Q: What does r²SCAN give for hexagonal V2RuN [P63/mmc, hexagonal]?
A: The shear modulus of elasticity is 143 GPa, the Young's modulus of elasticity is 368 GPa, the Poisson coefficient is 0.29, the density ρ is 8.10 g/cm³, the bulk modulus B is 289 GPa and the universal elastic anisotropy index is 0.37.